First-principles data

Compound, Symmetry, Functional, Unit cell volume [Å³], Number of formula units Z
TaWB2, Pm, PBEsol, 42.66, 1